1. 2H-molybdenum sulfide selenide, Se vacancy: r2SCAN+rVV10 with HSE06 band edges acceptor ionization energy (0/−1) 0.88 eV, acceptor level (0/−1) below E_c 0.48 eV
2. MgSO4·H2O (C2/c), F on O's site, site 4e at 0 0.88 0.25: HSE transition level (+1/−1) above E_v 3.98 eV, transition level (+1/−1) below E_c 3.69 eV
3. Dy2O3 (P-3m1), N on O's site, site 1a at 0 0 0: HSE (remark: 4f levels left out) acceptor ionization energy (0/−1) 2.06 eV, acceptor level (0/−1) below E_c 3.69 eV
4. Cs3Y(PO4)2 (P21), V on Y's site, site 2a at 0.16 0.15 0.66: DD-RSH-CAM double acceptor level (−1/−2) above E_v 8.53 eV, double acceptor level (−1/−2) below E_c 0.29 eV
5. glassy SiO (atomic ratio Si:O = 33.3:66.7), Cl interstitial defect, mean over sites: HSE (remark: this method failed its lab check; a learned potential made the glass; HSE06 spreads holes too much in silica) donor level (+1/0) above E_v 1.70 eV, donor ionization energy (+1/0) 5.79 eV, acceptor ionization energy (0/−1) 3.41 eV, acceptor level (0/−1) below E_c 4.08 eV
6. SrSi6N8 (Imm2), N vacancy, site 4c at 0.21 0 0.56: HSE (remark: further charges may be stable) double donor level (+2/+1) above E_v 0.12 eV, double donor level (+2/+1) below E_c 4.33 eV, donor level (+1/0) above E_v 3.41 eV, donor ionization energy (+1/0) 1.04 eV, acceptor ionization energy (0/−1) 3.74 eV, acceptor level (0/−1) below E_c 0.71 eV
7. ordered Ga0.25Al0.75P (P-43m), H interstitial defect: DD-RSH-CAM transition level (+1/−1) above E_v 1.50 eV, transition level (+1/−1) below E_c 0.98 eV
8. monoclinic hafnium oxide (P21/c), substitutional F on the O site adjacent to substitutional C on the O site: PBE0 transition level (+4/+2) above E_v 2.96 eV, transition level (+2/−1) above E_v 3.12 eV